Simulation summary

| formula | symmetry | method | mean interatomic distance between magnesium and its 6 nearest neighbouring atoms [angstrom] |
|---|---|---|---|
| SnCdMg2Te4 | P2/m | r²SCAN | 2.996 |